ScY3Si3 (Pmc21, No. 26)
functional: DFT-r2SCAN
remark: the magnetic order is undecided
magnetic moment: 1.29 μB per formula unit

PdTe2 (Pa-3, No. 205)
functional: DFT-r2SCAN
total magnetic moment per formula unit: 0.00 μB

Cr4BO8 (Pnma, No. 62)
functional: r2SCAN+U
remark: the magnetic order is undecided
total spin moment: 11.00 μB per formula unit

RuIn2O6 (Pbcn, No. 60)
functional: DFT-r2SCAN
net magnetic moment: 0.00 μB per formula unit

CrNb2Ti8Sb5 (I422, No. 97)
functional: DFT-PBEsol
net moment per formula unit: 0.00 μB

BaFe2As2 (I4/mmm)
functional: DFT-r2SCAN
net magnetic moment: 0.00 μB per formula unit

CrAl2Te4 (P-3m1, No. 164)
functional: r2SCAN+rVV10
remark: the magnetic order is undecided
magnetic moment: 3.98 μB per formula unit

VO (I4/mmm, No. 139)
functional: LAK
total spin moment: 0.00 μB/formula unit

IrCo2Al3 (P4/mmm)
functional: DFT (LDA)
total magnetic moment: 0.00 μB per formula unit

Cs2RuCl2Br4 (I4/mmm)
functional: LAK
remark: another spin order may be lower
total magnetic moment: 2.00 μB/formula unit

Pt3Ni5 (Cmmm, No. 65)
functional: DFT-r2SCAN
total spin moment per formula unit: 5.50 μB

Hf5Ge3 (P63/mcm, No. 193)
functional: DFT-r2SCAN
magnetic moment: 0.00 μB per formula unit

MnMg3Te4 (P-4m2, No. 115)
functional: revPBE
total magnetization per formula unit: 0.00 μB

ZnSrOSe (P63mc, No. 186)
functional: DFT-r2SCAN
total magnetic moment per formula unit: 0.00 μB

Tl2Pd3SeS (R3m, No. 160)
functional: DFT-r2SCAN
magnetic moment: 0.00 μB per formula unit

GaCo2V (Fm-3m, No. 225)
functional: DFT-r2SCAN
total magnetization per formula unit: 2.0 μB

InNi4La (Cmmm, No. 65)
functional: DFT-r2SCAN
magnetic moment: 0.00 μB per formula unit

PdGeS3 (Pmma, No. 51)
functional: rev-vdW-DF2
total magnetization: 0.00 μB per formula unit

Ba4ZrV3O12 (P4mm)
functional: DFT-r2SCAN
net magnetic moment: 0.00 μB/formula unit

Mn14CuS14At (I-4, No. 82)
functional: r2SCAN+U
total magnetization per formula unit: 0.00 μB

K2Ti2O5 (C2/m)
functional: DFT-r2SCAN
net moment per formula unit: 0.00 μB

RuV2CoO6 (R3, No. 146)
functional: DFT-r2SCAN
remark: doubtful; another spin order may be lower
magnetic moment: 5.0 μB per formula unit

L12 In3U
functional: DFT-r2SCAN
remark: not the ground state
total magnetization: 2.89 μB per formula unit

InAu2Gd2 (P4/mbm, No. 127)
functional: DFT-HSE06
total spin moment: 15.02 μB per formula unit

V2As3 (C2/m)
functional: DFT-r2SCAN
remark: the magnetic order is undecided
magnetic moment per formula unit: 2.48 μB

FeCo2Li3O6 (C2/m, No. 12)
functional: r2SCAN+U
remark: the magnetic order is undecided
total magnetic moment: 1.00 μB per formula unit

LiSbTe2 (P-3m1)
functional: r2SCAN+rVV10
magnetic moment: 0.00 μB/formula unit

MnNi6Ga (P4/mmm)
functional: WC
net moment: 5.15 μB/formula unit

LuAsO4 (I41/a)
functional: DFT-HSE06
net moment: 0.00 μB/formula unit

Pt8Ge5As3Se8 (P1, No. 1)
functional: DFT-r2SCAN
total magnetic moment: 0.00 μB per formula unit

Am3AlFeS7 (P63, No. 173)
functional: DFT-r2SCAN
magnetic moment per formula unit: 14.00 μB

NpTe (Fm-3m, No. 225)
functional: r2SCAN+SOC
remark: other calculations of this phase find no net moment
total spin moment: 4.21 μB/formula unit